Simulation summary

Ca₈Zr₃OsO₁₆ in C2/m / r2SCAN (remark: the magnetic order is undecided) / magnetic moment 2.00 μB/formula unit
Ca₂NiWO₆ in P2₁/c / PBE+U (remark: other calculations of this phase find no net moment) / magnetic moment 2.0 μB/formula unit
CdMnSeTe in R3m / PBEsol (remark: not the ground state) / magnetic moment 5.0 μB/formula unit
ilmenite MgSnO₃ / r2SCAN / magnetic moment 0.00 μB/formula unit
La₁₁Mn₄Ge₆ in C2/m / r2SCAN / magnetic moment 0.00 μB/formula unit
rutile-type RuO₂ / r2SCAN / magnetic moment 0.00 μB/formula unit
ZrTi₃As₂ in I4mm / r2SCAN / magnetic moment 0.00 μB/formula unit
LuZr3N4 in Pm-3m / r2SCAN / magnetic moment 0.00 μB/formula unit
La₂Mg₃₆O₃₉ in P-4m2 / r2SCAN+U / magnetic moment 0.00 μB/formula unit
YBiBr₆ in R3 / PBE / magnetic moment 0.00 μB/formula unit
FeNiSi₂O₆ in R-3 / LDA (remark: doubtful; another spin order may be lower) / magnetic moment 2.41 μB/formula unit
Ti₃VAl₂N₂ in P3m1 / PBEsol / magnetic moment 0.00 μB/formula unit
BaCo₂H₆ in P6/mmm / PBEsol (remark: another spin order may be lower) / magnetic moment 2.33 μB/formula unit
Pd₃In₂MnO₈ in P-1 / r2SCAN (remark: another spin order may be lower) / magnetic moment 3.70 μB/formula unit
MnFe₂ZnN in P4/mmm / optB86b-vdW+SOC (remark: another spin order may be lower) / magnetic moment 5.81 μB/formula unit
AuInGa₂O₆ in I4/mcm / r2SCAN / magnetic moment 0.00 μB/formula unit